First-principles data

CaF2 [Fm-3m], La on Ca's site next to interstitial F / r2SCAN (remark: the host may rearrange around La_Ca–F_i(-1); the host may rearrange around La_Ca–F_i(-2)) / transition level above valence band (-1/-2): 8.22 eV
polar orthorhombic hafnium dioxide [Pca2$_{1}$], Zr-on-Hf substitution adjacent to a Hf monovacancy (ZrHf–VHf) / PBE0 (remark: Zr_Hf–v_Hf(-4) may not be converged; Zr_Hf–v_Hf can rearrange into a lower defect) / transition level above valence band (-2/-4): 2.39 eV
Ca$_{2}$Bi$_{2}$Se$_{5}$ [P$\bar{3}$m1], Ca on the Bi site (CaBi) / r2SCAN+rVV10 with HSE06 band edges / transition level above valence band (0/-1): 0.01 eV / transition level below conduction band (0/-1): 1.43 eV
Hg$_{2}$P$_{2}$Se$_{6}$ [C2/c], Br-on-Se substitution (BrSe), at (0.21, 0.11, 0.16), Wyckoff 8f / HSE06 / transition level above valence band (+1/-1): 1.31 eV / transition level below conduction band (+1/-1): 0.59 eV
alpha-quartz silicon dioxide [P3$_{2}$21], C-on-Si substitution adjacent to an O monovacancy (CSi–VO) / r2SCAN (remark: C_Si–v_O(+2) may not be converged; C_Si–v_O(0) may not be converged; C_Si–v_O(0) has rearranged away from the named sites) / transition level above valence band (+2/0): 2.90 eV
HgCd$_{2}$SeS$_{2}$ [Cmc2$_{1}$], Hg monovacancy (VHg) / HSE06 / transition level above valence band (+2/0): 0.70 eV / transition level below conduction band (+2/0): 0.70 eV / transition level above valence band (0/-2): 0.74 eV / transition level below conduction band (0/-2): 0.65 eV
AuCl [I41/amd], S on Cl's site / DD-RSH-CAM / transition level above valence band (0/-1): 1.63 eV / transition level below conduction band (0/-1): 1.41 eV
cubic antiperovskite Ca$_{3}$GeO, N-on-Ge substitution (NGe) / r2SCAN with HSE06 band edges / transition level above valence band (+1/0): 0.30 eV / transition level below conduction band (+1/0): 0.18 eV
theta-aluminium oxide, Mg-on-Al substitution adjacent to a Mg-on-Al substitution (MgAl–MgAl) / HSE06 / transition level above valence band (+1/0): 0.50 eV / transition level below conduction band (+1/0): 6.07 eV / transition level above valence band (0/-1): 0.71 eV / transition level below conduction band (0/-1): 5.86 eV / transition level above valence band (-1/-2): 1.01 eV / transition level below conduction band (-1/-2): 5.56 eV
Bi$_{2}$Si$_{2}$O$_{7}$ [C2/m], N-on-O substitution (NO), 8j, frac. coords. 0.25 0.15 0.25 / HSE06 (remark: further charges may be stable) / transition level above valence band (0/-1): 0.81 eV / transition level below conduction band (0/-1): 2.67 eV
CuAuGa$_{2}$O$_{4}$ [P$\bar{6}$m2], H at an interstitial site (H$_{\mathrm{i}}$) / HSE06 / transition level above valence band (+1/0): 0.86 eV / transition level below conduction band (+1/0): 0.64 eV
Ba$_{2}$CaTe$_{3}$ [P$\bar{3}$m1], I-on-Te substitution (ITe), Wyckoff position 2d (1/3, 2/3, 0.86) / r2SCAN+rVV10 with HSE06 band edges / transition level above valence band (+1/0): 2.14 eV / transition level below conduction band (+1/0): 0.04 eV
ordered Cd$_{0.5}$Zn$_{0.5}$Se [P$\bar{4}$m2], Se on the Cd site (SeCd) / HSE06 (remark: further charges may be stable) / transition level above valence band (+2/+1): 0.10 eV / transition level below conduction band (+2/+1): 1.74 eV / transition level above valence band (+1/0): 0.44 eV / transition level below conduction band (+1/0): 1.40 eV / transition level above valence band (0/-2): 1.77 eV / transition level below conduction band (0/-2): 0.07 eV
Mg3BiN [Pm-3m], Te on Bi's site / r2SCAN with HSE06 band edges / transition level above valence band (+1/0): 1.26 eV / transition level below conduction band (+1/0): 0.00 eV
HfW2O8 [P213], interstitial H / r2SCAN with HSE06 band edges / transition level above valence band (+1/0): 4.09 eV / transition level below conduction band (+1/0): 1.34 eV / transition level above valence band (0/-1): 4.29 eV / transition level below conduction band (0/-1): 1.15 eV
non-crystalline Ti$_{33.33}$O$_{66.67}$, Cu at an interstitial site (Cu$_{\mathrm{i}}$), site-averaged / HSE06 (remark: this method failed its lab check; a learned potential made the glass; the carrier often lies away from the defect) / transition level above valence band (+1/0): 3.49 eV / transition level below conduction band (+1/0): 0.76 eV / transition level above valence band (0/-1): 3.69 eV / transition level below conduction band (0/-1): 0.56 eV
Mg$_{2}$ZnN$_{2}$ [I4/mmm], N on the Zn site (NZn) / HSE06 / transition level above valence band (+3/+1): 0.38 eV / transition level below conduction band (+3/+1): 0.95 eV
Sc(TeO$_{3}$)F [Pnna], Te on the Sc site (TeSc) / DD-RSH-CAM / transition level above valence band (+1/-1): 3.66 eV / transition level below conduction band (+1/-1): 2.27 eV
rutile germanium oxide, F-on-O substitution adjacent to a Ge monovacancy (FO–VGe) / HSE06 (remark: F_O–v_Ge can rearrange into a lower defect) / transition level above valence band (-2/-3): 1.78 eV / transition level below conduction band (-2/-3): 1.95 eV
BaY$_{2}$Si$_{2}$O$_{7}$F$_{2}$ [P$\bar{1}$], N-on-O substitution (NO), site multiplicity 2, Wyckoff letter i, coordinates 0.32, 0.07, 0.35 / HSE06 / transition level above valence band (+1/0): 1.56 eV / transition level below conduction band (+1/0): 5.37 eV / transition level above valence band (0/-1): 2.13 eV / transition level below conduction band (0/-1): 4.80 eV
calcium nitride fluoride [Fd$\bar{3}$m], H at an interstitial site (H$_{\mathrm{i}}$) / DD-RSH-CAM / transition level above valence band (+1/-1): 1.98 eV / transition level below conduction band (+1/-1): 1.88 eV
Sb$_{2}$SeS$_{2}$ [Pnma], S monovacancy (VS), multiplicity 4, Wyckoff letter c, fractional position 0.36, 0.25, 0.77 / r2SCAN+rVV10 with HSE06 band edges (remark: By its imaginary polar vibration the perfect crystal would distort at 0 K, and these numbers are for the undistorted form) / transition level above valence band (+2/0): 0.07 eV / transition level below conduction band (+2/0): 0.66 eV / transition level above valence band (0/-1): 0.68 eV / transition level below conduction band (0/-1): 0.06 eV
Ge(SeO3)2 [P21/c], Ge vacancy / r2SCAN with HSE06 band edges / transition level above valence band (+4/+3): 0.04 eV / transition level below conduction band (+4/+3): 5.79 eV / transition level above valence band (+3/+2): 0.17 eV / transition level below conduction band (+3/+2): 5.66 eV / transition level above valence band (+2/+1): 0.82 eV / transition level below conduction band (+2/+1): 5.01 eV
CuPdSbS3 [P212121], Sn on Sb's site / HSE06 (remark: further charges may be stable) / transition level above valence band (0/-1): 0.42 eV / transition level below conduction band (0/-1): 0.92 eV